First-principles data

Calculations on CaF2 (110) [Fm-3m] grown on Ag2GeO3 (001) [P212121] with r2SCAN+rVV10 with HSE06 band edges yield a valence band discontinuity ΔE_v (positive if higher in the film) of -3.83 eV and a conduction band discontinuity ΔE_c (positive if higher in the film) of 4.42 eV.

With r2SCAN+rVV10 with HSE06 band edges, we obtain for SrSnO3 (010) [Pnma] grown on BiOI (001) [P4/nmm] a valence band discontinuity ΔE_v (positive if higher in the film) of 0.787 eV and a conduction band discontinuity ΔE_c (positive if higher in the film) of 2.35 eV.

With r2SCAN+rVV10 with HSE06 band edges, we obtain for InP (110) [F-43m] grown on Sb2Se3 (100) [Pnma] a valence band discontinuity ΔE_v (positive if higher in the film) of 0.683 eV and a conduction band discontinuity ΔE_c (positive if higher in the film) of 0.724 eV.

Calculations on TbNiSb (110) [F-43m] grown on YF3 (010) [Pnma] with r2SCAN+rVV10 with HSE06 band edges (remark: 4f levels left out) yield a valence band discontinuity ΔE_v (positive if higher in the film) of 7.66 eV and a conduction band discontinuity ΔE_c (positive if higher in the film) of -2.21 eV.

With r2SCAN+rVV10 with HSE06 band edges, we obtain for HfO2 (100) [P42/nmc] grown on ZnS (100) [F-43m] a valence band discontinuity ΔE_v (positive if higher in the film) of -2.04 eV and a conduction band discontinuity ΔE_c (positive if higher in the film) of 0.860 eV.

With r2SCAN+rVV10 with HSE06 band edges, we obtain for InAs (110) [F-43m] grown on SrN6 (011) [Fddd] a valence band discontinuity ΔE_v (positive if higher in the film) of 2.37 eV and a conduction band discontinuity ΔE_c (positive if higher in the film) of -2.25 eV.

Calculations on MgBr2 (0001) [P-3m1] grown on ZnSe (110) [F-43m] with r2SCAN+rVV10 with HSE06 band edges yield a valence band discontinuity ΔE_v (positive if higher in the film) of -1.74 eV and a conduction band discontinuity ΔE_c (positive if higher in the film) of 1.38 eV.

With r2SCAN+rVV10 with HSE06 band edges, we obtain for HfS2 (0001) [P-3m1] grown on ZnSiO3 (110) [C2/c] a valence band discontinuity ΔE_v (positive if higher in the film) of 2.29 eV and a conduction band discontinuity ΔE_c (positive if higher in the film) of -1.41 eV.

With r2SCAN+rVV10 with HSE06 band edges, we obtain for LiB3O5 (210) [Pna21] grown on SiO2 (101) [P41212] a valence band discontinuity ΔE_v (positive if higher in the film) of -0.12 eV and a conduction band discontinuity ΔE_c (positive if higher in the film) of 0.75 eV.

With hybrid DFT (HSE06), we obtain for GaAs (100) [F-43m] grown on ZnSe (100) [F-43m], coincidence cell 2 a valence band discontinuity ΔE_v (positive if higher in the film) of 0.58 eV. When the interface of GaAs with ZnSe is measured, the valence band offset is 0.96 eV (in size, (110) face, ZnSe grown on GaAs (110) at 300 C, XPS).

With r2SCAN+rVV10 with HSE06 band edges, we obtain for AlF3 (01-12) [R-3c] grown on RuP2 (010) [Pnnm] a valence band discontinuity ΔE_v (positive if higher in the film) of -5.94 eV and a conduction band discontinuity ΔE_c (positive if higher in the film) of 3.76 eV.

With r2SCAN+rVV10 with HSE06 band edges, we obtain for CdS (110) [F-43m] grown on Ba2In2O5 (100) [Ima2] a valence band discontinuity ΔE_v (positive if higher in the film) of -0.29 eV and a conduction band discontinuity ΔE_c (positive if higher in the film) of -0.36 eV.

With r2SCAN+rVV10 with HSE06 band edges, we obtain for Rb2PbCl6 (110) [Fm-3m] grown on InGaAs2 (100) [P-4m2] [zincblende (110)] a valence band discontinuity ΔE_v (positive if higher in the film) of -2.37 eV and a conduction band discontinuity ΔE_c (positive if higher in the film) of -0.647 eV.

With r2SCAN+rVV10 with HSE06 band edges, we obtain for BaO (100) [Fm-3m] grown on InSb (110) [F-43m] a valence band discontinuity ΔE_v (positive if higher in the film) of -1.83 eV and a conduction band discontinuity ΔE_c (positive if higher in the film) of 1.31 eV.

Calculations on NaBr (100) [Fm-3m] grown on TlBiS2 (0001) [R-3m], coincidence cell 2 with r2SCAN+rVV10 with HSE06 band edges yield a valence band discontinuity ΔE_v (positive if higher in the film) of -2.77 eV and a conduction band discontinuity ΔE_c (positive if higher in the film) of 2.17 eV.

With r2SCAN+rVV10 with HSE06 band edges, we obtain for P3221 SiO2(01-11) on P21/c La2SiO5(100), fit 3 a valence band discontinuity ΔE_v (positive if higher in the film) of -2.06 eV and a conduction band discontinuity ΔE_c (positive if higher in the film) of -0.439 eV.

Calculations on TaRuSb (100) [F-43m] grown on SrTiO3 (100) [Pm-3m] with r2SCAN+rVV10 with HSE06 band edges yield a valence band discontinuity ΔE_v (positive if higher in the film) of 2.72 eV and a conduction band discontinuity ΔE_c (positive if higher in the film) of 0.64 eV.

With r2SCAN+rVV10 with HSE06 band edges, we obtain for TlCl (100) [Pm-3m] grown on CuBSe2 (101) [I-42d] a valence band discontinuity ΔE_v (positive if higher in the film) of -0.706 eV and a conduction band discontinuity ΔE_c (positive if higher in the film) of -0.785 eV.

Calculations on ZnGeN2 (010) [Pna21] grown on SrMnO3 (100) [Pm-3m] with r2SCAN+rVV10 with HSE06 band edges yield a valence band discontinuity ΔE_v (positive if higher in the film) of 0.20 eV and a conduction band discontinuity ΔE_c (positive if higher in the film) of 1.51 eV.

With r2SCAN+rVV10 with HSE06 band edges, we obtain for CdZnTe2 (112) [P-4m2] [zincblende (110)] grown on ZnTe (110) [F-43m] a valence band discontinuity ΔE_v (positive if higher in the film) of 0.0293 eV and a conduction band discontinuity ΔE_c (positive if higher in the film) of -0.475 eV.

Calculations on NaBr (110) [Fm-3m] grown on AgAlO2 (10-10) [P63/mmc], coincidence cell 2 with r2SCAN+rVV10 with HSE06 band edges yield a valence band discontinuity ΔE_v (positive if higher in the film) of -0.615 eV and a conduction band discontinuity ΔE_c (positive if higher in the film) of 1.85 eV.

With r2SCAN+rVV10 with HSE06 band edges, we obtain for MgBr2 (0001) [P-3m1] grown on TlInS2 (0001) [P63/mmc] a valence band discontinuity ΔE_v (positive if higher in the film) of -3.81 eV and a conduction band discontinuity ΔE_c (positive if higher in the film) of 0.865 eV.

Calculations on AlN (11-20) [P63mc] grown on BeSe (100) [F-43m], coincidence cell 2 with r2SCAN+rVV10 with HSE06 band edges yield a valence band discontinuity ΔE_v (positive if higher in the film) of -0.842 eV and a conduction band discontinuity ΔE_c (positive if higher in the film) of 1.47 eV.

With r2SCAN+rVV10 with HSE06 band edges, we obtain for KF (100) [Fm-3m] grown on ZnS (100) [F-43m] a valence band discontinuity ΔE_v (positive if higher in the film) of -3.75 eV and a conduction band discontinuity ΔE_c (positive if higher in the film) of 1.25 eV.